At the PBEsol+SOC level, Hf5MnZn4 [P4/mmm, No. 123] shows a plasma energy of 2.2 eV, a root mean square Fermi speed of 0.32 ×10⁶ m/s, a states of both spins at Fermi level of 0.29 per eV per atom, an electron phonon coupling lambda of 0.18, a transport electron phonon coupling of 0.18 and a phonon energy below which half of the transport coupling lies of 14 meV.
At the r2SCAN level, Sc2Al3Si2 [C2/m, No. 12] shows an interband ε2 (0.5 eV) of 37, an interband ε2 (0.75 eV) of 32, an interband ε2 (1 eV) of 32, an interband ε2 (1.25 eV) of 30, an interband ε2 (1.5 eV) of 29 and an interband ε2 (2 eV) of 27.
According to r2SCAN+rVV10 shifted to the HSE06 gap, Sb4O5Cl2 [P21/c] has a refractive index at 589 nm (at 33° from a) of 2.20, a refractive index at 589 nm (at 24° from c) of 2.25 and a refractive index at 589 nm (along b) of 2.32.
At the HSE03 level, the (100) surface of Cs2MgI4 [I4/mmm] (8.7 Å film) (remark: doubtful: it includes the strain energy of another functional's geometry) shows a surface energy of 0.1 J/m².
At the r2SCAN level, K3Mg2CdF9 [P-3m1, No. 164] shows an energy of formation of -3.3 eV per atom.
According to HSE12, Ir2CuAl4 [R-3m, No. 166] has a density of states within about 0.4 eV of the Fermi level of 0.188 states/eV per atom.
At the r2SCAN level, Ca4CuAu [C2/c, No. 15] shows a resistivity times mean free path along worst axis of 26.4 ×10⁻¹⁶ Ω m².
According to r2SCAN+rVV10, the ordered ZnTe0.75Se0.25(1 0 0) surface [P-43m, No. 215] (outermost layer half a layer of Zn, subsurface 2 Te, from the bulk band edges) has a surface electron affinity of 3.6 eV.
At the r2SCAN level, Zr2RuGa8 [P4/mmm, No. 123] (remark: metallic, and in good metals electrons carry most of the heat) shows a bulk over shear modulus of 2.37, a longitudinal sound speed of 4.84 km/s, a transverse sound speed of 2.52 km/s, a mean sound speed of 2.82 km/s, a Debye temperature of 327 K and a minimum lattice thermal conductivity of 0.83 W/(m K).
At the r2SCAN level, CuAl5Se8 [C2] (remark: signs depend on the cell's orientation) shows a Pockels coefficient (r12) of -1.37 pm/V, a Pockels coefficient (r61) of -1.32 pm/V, a Pockels coefficient (r32) of 1.15 pm/V, a Pockels coefficient (r43) of 1.14 pm/V, a Pockels coefficient (r22) of -0.73 pm/V and a Pockels coefficient (r52) of -0.31 pm/V.
At the r2SCAN level, Tl2Ca2RuO6 [C2/m] shows a volume of 16 Å³ per atom.
At the r2SCAN+rVV10 level, monolayer SnS on TaS2 shows a unrelaxed work of separation of 0.443 J/m², a spacing of 2.93 Å, a work function of the contact of 6.11 eV and a change of vacuum level on adding the sheet of -1.13 eV.
According to r2SCAN, Ca5Ti2N6 [C2/c] has an energy above hull of 71 meV/atom, a cohesive energy of 5.10 eV/atom and a density of 3.04 g/cm³.
At the HSE06 level, a neutral Au vacancy (site 5 of 7) in MnAu14Ge [Amm2] (32-atom cell) shows a density of states within about 0.4 eV of the Fermi level of 0.284 states/eV per atom, a spin polarisation near the Fermi level of -2.91 % and a largest spin moment on one atom of 4.539 μB.
At the r2SCAN level, La3Ni3Bi4 [I-43d, No. 220] shows an energy of formation of -0.7 eV per atom.
According to r2SCAN+rVV10, UPCl10 [P-1, No. 2] has an electron density of states mass of 5.0 m_e, an effective density of conduction states at 300 K of 2.8e+20 per cm³, a distance to the next conduction band of its spin of 0.00 eV, a distance to the conduction bottom of the other spin of 0.29 eV, a hole density of states mass of 16 m_e and an effective density of valence states at 300 K of 1.7e+21 per cm³.
According to r2SCAN, ZnBe2Se2S [Imm2, No. 44] has a computed least direct gap of 3.72 eV.
According to r2SCAN, Hf3Zr3MnSb2 [P-62m] has a bulk modulus of 115 GPa.
At the r2SCAN+rVV10 level, C2H6NI2 [P-1, No. 2] shows an elastic constant (C44) of 6.1 GPa, an elastic constant (C55) of 7.6 GPa, an elastic constant (C66) of 9.8 GPa, an elastic constant (C14) of 6.9 GPa, an elastic constant (C15) of -7.2 GPa and an elastic constant (C16) of -7.6 GPa.
According to r2SCAN, Y2Ir3Ge [P6_3/mmc, No. 194] has an energy of formation of -0.9 eV per atom.
At the r2SCAN level, K4AmO4 [C2/m, No. 12] shows an electrons per atom (filled shells, O 2p) of 5.0 and a band centre from the valence band top (filled shells, O 2p) of -2.72 eV.
At the HSE06+SOC level, holes in Ca3Al3SbSi2O14 [P321] (remark: The holes are so heavy that they may hop rather than move in bands, which the calculation assumes) shows a Seebeck coefficient at 600 K (doping 1e+18 per cm³) of 835 μV/K, a Seebeck coefficient at 600 K (doping 1e+19 per cm³) of 637 μV/K, a Seebeck coefficient at 600 K (doping 1e+20 per cm³) of 439 μV/K and a Seebeck coefficient at 600 K (doping 1e+21 per cm³) of 242 μV/K.
At the r2SCAN level, the (10-10) facet of aluminum selenide (Al2Se3) [P6_1, No. 169] shows a surface ionization energy of 6.0 eV.
According to r2SCAN+U, Fe6O7F5 [Pm, No. 6] has an effective density of valence states at 300 K of 9.5e+19 per cm³, a distance to the next valence band of its spin of 0.16 eV and a distance to the valence top of the other spin of 0.09 eV.